Calculated properties

| Compound | Space group | Theory | Result |
|---|---|---|---|
| LiYI3 | P2_1/m | r²SCAN+rVV10 | volume of the conventional unit cell (Z = 2) 343.3 Å³ |
| Na2Re3Se6 | C2/c | r²SCAN+rVV10 | volume of the unit cell (Z = 8) 1963 Å³ |
| InBP2 | Pmc2_1 | DFT-r2SCAN | unit-cell volume (8 atoms) 141.8 Å³ |
| RaRuO3 | Pm-3m | DFT-r2SCAN | unit cell volume (Z = 1) 67.60 Å³; volume per atom 13.52 Å³ |
| BaHOBr | P63mc | optPBE-vdW | volume of the conventional unit cell (Z = 2) 192.9 Å³ |
| BaIn2 | Imma | DFT-r2SCAN | unit-cell volume (12 atoms) 391.2 Å³; volume per atom 32.60 Å³ |
| Cu2ZnSiS2Te2 | C2 | DFT-PBEsol | unit-cell volume (Z = 2) 341.9 Å³ |
| BaSrO2 | R-3m | DFT-HSE06 | unit cell volume (hexagonal axes) 228.8 Å³; number of atoms in the cell 12 |